Simulation summary

We ran HISS+SOC on cubic VMo(1 1 0) in #221 (6.4 Å film) (remark: doubtful: it includes the strain energy of another functional's geometry) and found that its surface energy is 3.3 J/m2.

When monoclinic Pr2Tm3Ru2(1 1 0) in #15 is calculated with r2SCAN meta-GGA, the surface energy is 1.1 J/m2.